formula & space group & case & measured & theory & remark & result \\
\hline
C3KMnN3 & Fm-3m, No. 225 & - & - & LDA & - & magnetic moment 0.12 μB per atom \\
BaBiPd & P-6m2, No. 187 & - & - & r2SCAN+rVV10 & - & states at Fermi level with spin-orbit coupling 0.68 per eV per atom \\
rock-salt AgBr & - & - & static permittivity 12.5 (298 K) & RPBE & - & static dielectric constant 30.6 \\
CoFeHf & Imma, No. 74 & - & - & r2SCAN & - & nearest neighbours (Fe–Fe) 2.44 Å; nearest neighbours (Fe–Co) 2.45 Å; nearest neighbours (Hf–Fe) 2.83 Å \\
Fe5Ni6Ir & Immm & - & - & r2SCAN & - & site moments (Ir) 0.70 μB \\
BNb & Pnma, No. 62 & - & - & r2SCAN & - & mean Bader charge (Nb) 1.11 e; mean Bader charge (B) -1.11 e \\
LuMn6Se8 & Fm-3m, No. 225 & +2% uniaxial deformation along [111], cell otherwise fixed & - & PBEsol & not the ground state & density of states within about 0.4 eV of the Fermi level 0.905 states/eV per atom; spin polarisation near the Fermi level -63.79 %; largest spin moment on one atom 3.971 μB; energy relative to the unstrained cell 1.465 meV/atom; uniaxial stress, positive in tension 1.001 GPa \\
PdRhSc2 & Fm-3m, No. 225 & - & - & r2SCAN & - & shear modulus 36.9 GPa; Young's modulus 102 GPa; Poisson ratio 0.37; density 7.22 g/cm³; hydrostatic bulk modulus 135 GPa; universal anisotropy index 0.76 \\
87R-CSi & - & - & CSi (phase not stated): density 3.18 g/cm³ (ceramic, sintered); CSi (zincblende, F-43m): cohesive energy 6.15 eV per atom & r2SCAN & - & energy above hull 0.0 meV/atom; cohesive energy 6.44 eV/atom; density 3.22 g/cm³ \\
HfO12P3Ta & R3c, No. 161 & - & - & r2SCAN & - & vibrational free energy (50 K) 93 meV/atom; vibrational free energy (100 K) 91 meV/atom; vibrational free energy (200 K) 83 meV/atom; vibrational free energy (298 K) 68 meV/atom; vibrational free energy (600 K) -8 meV/atom; vibrational free energy (1000 K) -159 meV/atom \\
ScNpBr6 & C2/m & - & - & r2SCAN+rVV10 & - & electron mass within layers 1.1 m_e; electron density of states mass 1.3 m_e; effective density of conduction states at 300 K 3.9e+19 per cm³; distance to the next conduction band of its spin 0.07 eV; distance to the conduction bottom of the other spin 0.16 eV; hole mass 3.8 m_e \\
MgSb2Se4 & C2/m & - & - & r2SCAN+rVV10 & - & theoretical least direct gap slope with log volume 4.81 eV; hydrostatic bulk modulus 13.2 GPa \\
2H-MoS2 & P63/mmc, No. 194 & complex formed by Cl substituting for S and C substituting for S & - & HSE06 & - & transition level above valence band (+1/0) 0.08 eV; transition level below conduction band (+1/0) 1.36 eV; transition level above valence band (0/-1) 0.72 eV; transition level below conduction band (0/-1) 0.71 eV \\
Ba3IrMgO6 & R-3c, No. 167 & - & - & r2SCAN & - & magnetisation 0.069 T \\
Ag3Cl8Os & C222, No. 21 & - & - & r2SCAN+rVV10 & - & formation energy -0.66 eV per atom \\
ordered Ba0.5Sr0.25Ca0.25 & P4mm, No. 99 & - & - & PBEsol & - & lowest optical phonon at the zone centre (negative if imaginary) 56.61 cm⁻¹ \\